First-principles data

| compound | symmetry | case | functional | result |
|---|---|---|---|---|
| orthorhombic Y2InSe | Cmcm | - | r²SCAN+rVV10 | 4d-projected local density of states at the Fermi level per eV per yttrium atom 0.64; 5s-projected local density of states at the Fermi level per eV per indium atom 0.015; 5p-projected local density of states at the Fermi level per eV per indium atom 0.35; 4p-projected local density of states at the Fermi level per eV per selenium atom 0.048 |
| Mo2SbAs3O12 | Pm | temperature: 900, bands: hse06, carriers: electrons, doping: 19 | perturbation theory (r²SCAN) | ion-clamped dielectric constant passed to AMSET 4.7 |
| monoclinic C4H4CdCl2N6 | C2/c | - | r²SCAN+rVV10 | shear modulus of elasticity 7.5 GPa; elastic modulus (E) 19.9 GPa; negative ratio of transverse to axial strain 0.32; mass density 2.41 g/cm^3; bulk modulus 15.8 GPa; universal anisotropy index (5G_V/G_R + K_V/K_R − 6) 1.8 |
| orthorhombic MgRuGa | Pmmm | +0.8% biaxial strain in the (100) plane | hybrid DFT (HSE06) | atomic volume 18 Å³/atom |
| perovskite YGaO3 | Pnma | - | DFT (r2SCAN) | ΔE_f -3.0 eV/atom |
| rhombohedral CaNbN2 | R-3m | - | PBEsol with the coupling to phonons | electronic specific heat coefficient γ 7.85 mJ/(mol K²) |
| trigonal Ag2PdF6 | P-31m | - | DFT (r2SCAN) | shear modulus of elasticity 11.0 GPa; elastic modulus (E) 31.4 GPa; negative ratio of transverse to axial strain 0.43; mass density 5.68 g/cm^3; bulk modulus 76.4 GPa; universal anisotropy index (5G_V/G_R + K_V/K_R − 6) 5.1 |
| interface of aluminum antimonide with InAs0.6875Sb0.3125 grown on AlSb(001) | - | - | HSE06 + spin-orbit coupling | conduction band discontinuity ΔE_c (positive if higher in InAs0.6875Sb0.3125) -1.378 eV; computed E_g(AlSb) 1.543 eV |
| orthorhombic LaRu2IrB2 | Cmmm | - | DFT (r2SCAN) | wavelength of the dip in reflectivity 480 nm; dip reflectance 42 % |
| triclinic ScPSe2S2 | P-1 | - | r²SCAN+rVV10 | occupied S 3p band centre relative to the VBM -3.05 eV |
| tetragonal GaGeSbO6 | P4_2nm | - | hybrid DFT (HSE06) | ΔE_f -1.7 eV/atom |
| Zn2SiO4 phase III | - | at 300 K | DFT (r2SCAN) | lattice thermal conductivity κ_L in the a direction 8.8 W/(m·K); κ_L,b 13 W/(m·K); LTC along the c-axis 13 W/(m·K) |
| orthorhombic La2Pd5Au5 | Pmmm | - | DFT (r2SCAN) | gold 5d occupation number per atom 9.7; Au 5d-band center vs. E_F (occupied states) -4.65 eV |
| La3B2N4 | Immm | - | DFT (r2SCAN) | lanthanum phonon band centre 131 cm-1; boron phonon band centre 698 cm-1; nitrogen phonon band centre 460 cm-1 |
| SrCu(SO4)2 | P-1 | - | hybrid DFT (HSE06) | maximum absolute site-projected moment within Cu spheres 0.81 μB |
| rhombohedral Na3TiF7 | R3m | - | DFT (PBEsol) | bulk modulus B_0 39 GPa |